First-principles data

We ran r2SCAN+SOC on electrons in Ba₃SbBO₃ (P6₃/mmc) and found that its Seebeck coefficient at 600 K (doping 1e+18 per cm³) is -708 μV/K, its Seebeck coefficient at 600 K (doping 1e+19 per cm³) is -510 μV/K, its Seebeck coefficient at 600 K (doping 1e+20 per cm³) is -316 μV/K and its Seebeck coefficient at 600 K (doping 1e+21 per cm³) is -144 μV/K.

When Pb₂Ag₂LaCa (P-3m1) is calculated with GGA-PBEsol, the density of states within about 0.2 eV of the Fermi level is 0.401 states/eV per atom, the shear modulus (Hill average) is 33.60 GPa, the Young's modulus (Hill average) is 83.88 GPa, the elastic constant C11 is 127.8 GPa, the elastic constant C12 is 45.39 GPa and the elastic constant C13 is 30.36 GPa.

We ran r2SCAN+U on manganese(II) fluoride (Pbcn) and found that its magnetic moment is 0.00 μB per atom.

We ran r2SCAN meta-GGA on La8RuGa2 (C2/m) and found that its mean Bader basin volume (La) is 28.4 Å³, its mean Bader basin volume (Ru) is 31.5 Å³ and its mean Bader basin volume (Ga) is 33.8 Å³.

We ran r2SCAN+rVV10 on C₈H₈Br₂CdN₂S₂ (P-1) and found that its mean Bader basin volume (N) is 14.0 Å³, its mean Bader basin volume (H) is 6.6 Å³, its mean Bader basin volume (Cd) is 16.9 Å³, its mean Bader basin volume (C) is 9.7 Å³, its mean Bader basin volume (S) is 24.1 Å³ and its mean Bader basin volume (Br) is 37.3 Å³.

When C₁₀H₁₆O₄ (P2₁) is calculated with r2SCAN+rVV10 shifted to the HSE06 gap, the refractive index at long wavelengths is 1.59, the electronic permittivity is 2.52, the refractive index at 589 nm is 1.60, the birefringence at long wavelengths is 0.049, the birefringence at 589 nm is 0.052 and the Abbe number is 71.

When MnAgNaTe₂ (Cm) is calculated with mBJ, the magnetic moment is 0.00 μB per atom.

We ran r2SCAN meta-GGA on Mg3PtAg2 (P4/mmm) and found that its mean Bader basin volume (Mg) is 5.8 Å³, its mean Bader basin volume (Pt) is 29.1 Å³ and its mean Bader basin volume (Ag) is 28.2 Å³.